When the CdMg2O3(10-11) surface (P-3m1, #164) (a half-occupied layer of Cd termination above O, from the bulk band edges) is calculated with r²SCAN, the surface ionization energy is 5.10 eV. When the ordered CdSn0.5Si0.5P2(110) surface (I-4, #82) (CdSiP2 termination above P, from the bulk band edges) is calculated with r²SCAN, the surface ionization energy is 5.64 eV. When the Rb2Mo3O12Se(0001) surface (P63, #173) (Se termination above RbO3, from the bulk band edges) is calculated with r²SCAN, the surface ionization energy is 6.12 eV. We ran HSE06 on the alpha-copper(II) iodate(10-1) surface (O (out of IO) termination above O, I (out of IO) and IO, from the bulk band edges) and found that its surface ionization energy is 7.95 eV.